r²SCAN run on triclinic NaLiLu2(NO3)8(110) (space group P1, triclinic) finished: surface energy γ = 0.07 J/m²
PBEsol+D3 run on tetragonal KInTe2(100) (space group I4/mcm, tetragonal), 4.3 Å film (remark: doubtful: it includes the strain energy of another functional's geometry) finished: surface energy γ = 0.37 J/m²
GGA-PBEsol run on trigonal Cd3HgS2Te2(11-20) (space group P3m1, trigonal), 4.4 Å film finished: surface energy γ = 0.19 J/m²
r2SCAN+D4 run on monoclinic SbSeBr(100) (space group P2_1/m, monoclinic) finished: surface energy γ = 0.16 J/m²
r²SCAN run on orthorhombic CsSbF4(010) (space group Pbam, orthorhombic), top layer 2 F, then a half-occupied layer of Sb and 2 F finished: surface energy γ = 0.15 J/m²
r²SCAN run on HgZn4SeTe4 (space group R3m), (11-20) surface, 6.4 Å film finished: surface energy γ = 0.26 J/m²
r2SCAN+rVV10 run on orthorhombic ScPt2Si(132) (space group Cmcm, orthorhombic) finished: surface energy γ = 2.07 J/m²
r²SCAN run on monoclinic Cu2Ge3O8(100) (space group C2/m, monoclinic), 14.4 Å film (remark: not the ground state) finished: surface energy γ = 0.65 J/m²
HSE run on rhombohedral CoPtNi3(11-20) (space group R3m, rhombohedral), 6.4 Å film (remark: doubtful: it includes the strain energy of another functional's geometry) finished: surface energy γ = 1.69 J/m²
r²SCAN run on rhombohedral Sc3MgCo8(01-18) (space group R3m, rhombohedral) finished: surface energy γ = 2.10 J/m²
r²SCAN run on orthorhombic MgZnO2(120) (space group Pna2_1, orthorhombic) finished: surface energy γ = 1.30 J/m²
HSE run on CdHg2S3 (space group Imm2), (100) surface, 12.4 Å film finished: surface energy γ = 0.26 J/m²
r2SCAN+U run on monoclinic K2NiZr2F12·6H2O(100) (space group P2_1/c, monoclinic), top layer F, then H finished: surface energy γ = 0.20 J/m²
r²SCAN run on rhombohedral Y3IrO6(0001) (space group R-3, rhombohedral) finished: surface energy γ = 1.28 J/m²
r²SCAN run on Heusler Co2TiSn (space group Fm-3m), (111) surface finished: surface energy γ = 2.56 J/m²
r²SCAN run on monoclinic CdZn2O3(22-1) (space group Cc, monoclinic) (remark: may be polar) finished: surface energy γ = 1.31 J/m²
r²SCAN run on trigonal MgB12H9(10-10) (space group P-3m1, trigonal) finished: surface energy γ = 0.72 J/m²
r²SCAN run on Y6BSe3S2 (space group C2/m), (010) surface, ending in SeS over 2 Y finished: surface energy γ = 0.97 J/m²
r²SCAN run on trigonal Nb4V3Mn11(10-14) (space group P-3m1, trigonal) finished: surface energy γ = 2.24 J/m²
r²SCAN run on rhombohedral Ti2W3C3(10-14) (space group R-3m, rhombohedral) finished: surface energy γ = 2.07 J/m²
r²SCAN run on orthorhombic Nb3W(110) (space group Immm, orthorhombic) finished: surface energy γ = 2.82 J/m²
r²SCAN run on hexagonal Fe3Ni13(20-21) (space group P-6m2, hexagonal) finished: surface energy γ = 2.43 J/m²
r²SCAN run on chalcopyrite CuAlS2(211) finished: surface energy γ = 0.75 J/m²
HSE run on tetragonal Ta5Rh(110) (space group P4/mmm, tetragonal), 9.2 Å film (remark: doubtful: it includes the strain energy of another functional's geometry) finished: surface energy γ = 2.69 J/m²
r²SCAN run on tetragonal Nb2Co(312) (space group I4/mcm, tetragonal), no spin finished: surface energy γ = 2.72 J/m²
r²SCAN run on monoclinic Pr(HF)(BF4)2F(100) (space group P2_1/m, monoclinic), top layer F (out of F3B), then F, B (out of FB), 2 F, F (out of FB), F2B (out of F3B) and Pr finished: surface energy γ = 0.40 J/m²
r²SCAN run on monoclinic GaRuO4(11-1) (space group P2_1/c, monoclinic) finished: surface energy γ = 1.01 J/m²
r2SCAN+rVV10 run on Ba4Ga4SnSe12 (space group P-421c), (001) surface, ending in 2 Se over 2 Se finished: surface energy γ = 0.58 J/m²
r²SCAN run on orthorhombic TiW3(011) (space group Immm, orthorhombic) finished: surface energy γ = 3.33 J/m²
r²SCAN run on monoclinic InSiO2(AsO4) (space group C2, monoclinic), (110) slab (remark: may be polar) finished: surface energy γ = 0.88 J/m²
r²SCAN run on Sc2SnO (space group Pnma), (010) surface finished: surface energy γ = 0.97 J/m²
MACE-MPA-0 (machine-learned potential) run on trigonal PbAl2ZrO6(10-10) (space group P-3m1, trigonal), 6.0 Å film finished: surface energy γ = 0.13 J/m²